Calculated properties

## PbSi5Ge6 (P3m1), at 0.5 GPa
DFT (r2SCAN) results
lattice constant a: 3.966 Å
lattice constant c: 19.93 Å
density: 4.791 g/cm³
mean distance to the nearest neighbour: 2.424 Å
shortest distance from Ge to its first shell of neighbours: 2.386 Å
longest distance from Ge to its first shell of neighbours: 2.614 Å

## MoV2C2 (molybdenum vanadium carbide) (R-3m)
DFT (r2SCAN) results
formation energy: -0.4 eV/atom

## LuAlO3 (R-3c)
DFT (r2SCAN) results
density: 8.411 g/cm³
mean distance to the nearest neighbour: 1.944 Å
lattice constant a: 5.225 Å
lattice constant c: 12.52 Å
mean distance from the Lu site to its 12 nearest neighbours: 2.612 Å
lab value: LuAlO3 (perovskite, Pnma): density = 8.34 g/cm³ (single crystal)

## Al2Te5 (C2/m)
r²SCAN with spin–orbit coupling results
remark: The undoped crystal's own electrons and holes change the coefficient by 10 μV/K or more up to 10¹⁸ per cm³ at 900 K, and the second set's often at heavier doping and lower temperature too. Those values hang on the gap, and on giving electrons and holes the same relaxation time. r2SCAN usually makes a gap too narrow. HSE06 gives these bands a gap of 1.38 eV
undoped conductivity over relaxation time (best conducting, 600 K): 0.00019 ×10¹⁸ per Ω m s
undoped conductivity over relaxation time (best conducting, 900 K): 0.015 ×10¹⁸ per Ω m s
undoped conductivity over relaxation time (second, 600 K): 7.6e-05 ×10¹⁸ per Ω m s
undoped conductivity over relaxation time (second, 900 K): 0.0057 ×10¹⁸ per Ω m s
undoped conductivity over relaxation time (third, 600 K): 4.7e-05 ×10¹⁸ per Ω m s
undoped conductivity over relaxation time (third, 900 K): 0.0032 ×10¹⁸ per Ω m s

## KIBr (I4/mmm)
r²SCAN+rVV10 results
cohesive energy: 2.57 eV/atom
density: 3.48 g/cm³
formation energy with spin-orbit coupling: -1.281 eV/atom

## Ru5Pt7 (Cm)
hybrid DFT (HSE06) results
density of states within about 0.4 eV of the Fermi level: 0.724 states/eV per atom

## C8H12CaN2O8 (P21/c)
r²SCAN+rVV10 shifted to the HSE06 gap results
refractive index at long wavelengths: 1.64
electronic permittivity: 2.69
refractive index at 589 nm: 1.66
birefringence at long wavelengths: 0.103
birefringence at 589 nm: 0.106
Abbe number: 51

## ZrIrSi (zirconium iridium silicide) (Pnma)
PET-OMAD-S (machine-learned potential) results
shear modulus (Hill average): 95.40 GPa
Young's modulus (Hill average): 245.7 GPa
Poisson's ratio (Hill average): 0.287
longitudinal speed of sound in a polycrystal: 5.409 km/s
transverse speed of sound in a polycrystal: 2.955 km/s
elastic Debye temperature: 391.1 K